Formula	Symmetry	Theory	Result
SrMnN2	P2_1/c	r2SCAN meta-GGA	unit cell volume 230.9 Å³; number of atoms in the cell 16
PtMnO2	R-3m	r2SCAN meta-GGA	cell volume V (hexagonal axes, 12 atoms) 139.1 Å³; volume per atom 11.59 Å³
Bi2FeO5	Cmc21	r2SCAN+U+rVV10	cell volume V (Z = 4) 447.4 Å³
NaSnN	P63mc	r2SCAN meta-GGA	volume of the conventional unit cell (Z = 2) 104.6 Å³; volume per atom 17.43 Å³